Calculated properties

When MnSiTeO6 (P-31c) is calculated with r2SCAN+U+rVV10, the volume of the conventional unit cell (Z = 2) is 192.1 Å³.
We ran DFT-r2SCAN on Ti5Be2B8 (P2/m) and found that its volume of the conventional unit cell is 134.2 Å³ and its number of formula units Z is 1.
We ran PET-MAD-S 1.6 (machine-learned potential) on ordered W0.5Mo0.5N (Pnnm) (remark: doubtful: the cells may differ in a second way, such as a distortion that only some of them made, so their differences needn't come from the stated change) and found that its volume of the conventional unit cell is 79.85 Å³ and its number of atoms in the cell is 8.
When TiRu (Pnma) is calculated with PET-OMat-S (machine-learned potential), the volume of the conventional unit cell is 120.5 Å³ and the number of formula units Z is 4.